- BaIn3Y2 [P4/mmm]: r²SCAN unit cell volume 180.1 Å³, number of atoms in the cell 6, volume per atom 30.01 Å³